DFT results

Ti$_2$VPt (Ama2, no. 40) by DFT (r2SCAN) → mean nearest-neighbour (NN) distance of vanadium for a coordination number of 14 2.867 angstrom